{"compound": "CsFeI₃", "space_group": "P6₃/mmc", "system": "spins alternating (0001) planes", "method": "HISS", "theoretical band gap [eV]": 4.0}
{"compound": "B₄P₂AsSb", "space_group": "Pmm2", "system": "at 15 GPa", "method": "DFT-PBEsol", "lowest optical phonon at the zone centre (negative if imaginary) [cm⁻¹]": 132.5, "mean lattice thermal conductivity at 300 K [W/(m K)]": 252.3, "mean lattice thermal conductivity at 300 K with a single isotope of each element [W/(m K)]": 305.6}
{"compound": "Y₄Pd₂Cu", "space_group": "R3̄m", "method": "DFT-r2SCAN", "quadrupole coupling size (Cu) [MHz]": 2.03, "highest NQR line (Cu) [MHz]": 1.02}
{"compound": "β-cristobalite silica", "space_group": "I4̄2d", "system": "Bi incorporated on the Si sublattice (Bi_Si), 12.5% Bi", "method": "DFT-HSE06", "theoretical widest gap near the Fermi level [eV]": 3.979, "theoretical gap between filled and empty levels [eV]": 1.596, "net spin moment of the cell [μB]": 1, "largest spin moment on one atom [μB]": 0.166, "expt.": "undoped SiO2 (hexagonal, P3121): band gap 8.9 eV (direct)"}